DFT results

Task: estimate the HSE06 result for Ta2Hf5 [I4/mmm, tetragonal] (remark: without LO-TO splitting).
Answer: highest optical phonon frequency at Γ 170 cm-1

Q: What does HSE06 give for Cs2Np3O8(SeO3)2 [P-1, triclinic]?
A: The theoretical lowest direct bandgap is 3.41 eV.

Task: estimate the r2SCAN result for CaPb(CO3)2 [R-3, rhombohedral].
Answer: conduction-band density-of-states effective mass 4.7 mₑ, conduction-band effective DOS at 300 K 2.6e+20 cm⁻³, gap to the next-higher conduction band 0.78 eV, effective hole mass 5.1 mₑ, density-of-states mass md* for holes 15 mₑ and 300 K effective density of valence-band states NV 1.4e+21 cm⁻³

Q: What does r2SCAN give for TiNbCo2 [P4/mmm, tetragonal]?
A: The Nb quadrupolar coupling constant CQ (absolute value) is 9.95 MHz, the frequency of the uppermost Nb NQR line is 1.66 MHz, the principal EFG component Vzz at the Co site is -0.46 ×10²¹ V/m², the quadrupole asymmetry parameter for cobalt is 0.00, the Co quadrupolar coupling constant CQ (absolute value) is 4.70 MHz and the frequency of the uppermost Co NQR line is 1.01 MHz.

Q: What does r²SCAN+rVV10 give for Na3Sr2EuBiAs2 [Amm2, orthorhombic]?
A: The net magnetization is 0.78 μ_B/atom.

Task: estimate the PBEsol result for Li2CaMgBr6 [R3].
Answer: second-order elastic constant C33 47.10 GPa, second-order elastic constant C44 14.80 GPa, Poisson's ratio from the Hill-averaged bulk and shear moduli 0.295, polycrystalline longitudinal sound velocity 3.517 km/s, S-wave velocity of the polycrystalline material 1.896 km/s and Debye temperature ΘD from the average sound velocity 214.7 K

Task: estimate the r2SCAN result for CaTeO3 [P21].
Answer: powder SHG coefficient 1.21 pm/V, max. d_SHG (all polarizations parallel) 2.03 pm/V and Miller's ratio 0.101 pm/V

Task: estimate the r²SCAN+rVV10 with HSE06 band edges result for the rhombohedral RbLaSe2(10-14)/hexagonal BeO(11-20) interface.
Answer: valence-band offset (RbLaSe2 minus BeO) 3.25 eV and conduction-band offset (RbLaSe2 minus BeO) -3.48 eV

Task: estimate the r2SCAN result for the (201) surface of KEuPdO3 [C2/m] (ending in O over Eu).
Answer: local magnetic moment of the topmost Eu atoms 6.14 μ_B

Q: What does r2SCAN give for MnNb4Te4 [P4/m]?
A: The modulus of rigidity is 8 GPa and the modulus of elasticity in tension is 21 GPa.

Q: What does r²SCAN with HSE06 band edges give for N on O's site in K3VO3S [P21/m] (site 2e at 0.69 0.25 0.52) (remark: further charges may be stable)?
A: The trap level Et − Ev (0/1−) is 1.80 eV and the trap depth Ec − Et (0/1−) is 2.53 eV.

Task: estimate the r2SCAN result for NiPtZnAl [F-43m, cubic].
Answer: Ni 3d PDOS at EF (states/eV/Ni atom) 0.71, Pt 5d PDOS at EF (states/eV/Pt atom) 0.30, Zn 3d PDOS at EF (states/eV/Zn atom) 0.010 and Al 3p PDOS at EF (states/eV/Al atom) 0.37

Q: What does r2SCAN give for SrZrAsPO8 [Cm]?
A: The formation enthalpy is -2.71 eV atom⁻¹.

Task: estimate the r2SCAN result for Pt2Cu2Be [I4/mmm, tetragonal].
Answer: modulus of rigidity 80 GPa and modulus of elasticity in tension 213 GPa

Q: What does r²SCAN+rVV10 give for C10H8Br2CuN2 [C2/c, monoclinic]?
A: The elastic constant C44 is 2.7 GPa, the elastic constant C55 is 13.7 GPa, the elastic constant C66 is 1.4 GPa, the elastic constant C15 is 3.7 GPa, the elastic constant C25 is 0.7 GPa and the elastic constant C35 is 7.2 GPa.

Task: estimate the r2SCAN result for Mg2Pb3GeSn2Se8 [C2/m, monoclinic].
Answer: density 6.433 g/cc, mean nearest-neighbour distance 2.901 Å, lattice parameter a 14.47 Å, lattice parameter b 8.367 Å, lattice constant c 8.401 Å and β (conventional cell) 125.1 °

Task: estimate the r2SCAN result for a (011) slab of rhodium monosilicide [Pnma, orthorhombic] (Si termination above Rh).
Answer: mean tensile surface stress (τ11 + τ22)/2 -0.8 N/m

Q: What does r2SCAN give for Sr2CoRh2 [Immm, orthorhombic]?
A: The 3d orbital population per Co atom (occupied states) is 7.6, the mean energy of the filled cobalt 3d states measured from the Fermi level is -2.58 eV, the 4d orbital population per Rh atom (occupied states) is 8.7 and the mean energy of the filled rhodium 4d states measured from the Fermi level is -2.00 eV.

Q: What does HSE06 give for an Al-on-Zn substitution (Al(Zn)) in MgZnS2 [P-4m2, tetragonal]?
A: The trap level Et − Ev (1+/0) is 3.75 eV and the trap depth Ec − Et (1+/0) is 0.06 eV.

Q: What does r2SCAN give for Ti2Pt2Ni2InAl [P-4m2, tetragonal]?
A: The DOS within ~0.2 eV of EF is 0.754 states/eV per atom.

Task: estimate the isotropic Eliashberg theory in r²SCAN result for Nb4CoGe [P4/mcc, tetragonal].
Answer: Tc from the isotropic Eliashberg equations using r2SCAN with any SOC correction applied 3.6 K

Task: estimate the r²SCAN+rVV10 result for C32H28Cl4CuN6O2 [P-1, triclinic].
Answer: conduction-band density-of-states effective mass 5.3 mₑ, conduction-band effective DOS at 300 K 3.1e+20 cm⁻³, energy separation to the next conduction band of the same spin 1.91 eV, opposite-spin CB edge relative to the overall CB minimum 1.95 eV, effective hole mass 14 mₑ and density-of-states mass md* for holes 5.3 mₑ

Task: estimate the PET-OMat-S (machine-learned potential) result for SbRh3 [Pm-3m, cubic] (under biaxial strain of +1.2% in the (001) plane).
Answer: lowest zone-centre optic mode frequency (negative when imaginary) 106.5 cm-1

Task: estimate the r²SCAN+rVV10 result for NaInSn2F8 [P2/m].
Answer: average electron effective mass 0.64 mₑ